Computed values

Calculations on Cd₂PbSe₂Te (P3m1, No. 156) with SCAN yield a conventional cell volume (Z = 1) of 200.6 Å³ and a volume per atom of 33.44 Å³.

Calculations on CoPt2Ni (P-1) with DFT (PBEsol) yield a unit cell volume of 52.22 Å³, a number of formula units Z of 1 and a volume per atom of 13.05 Å³.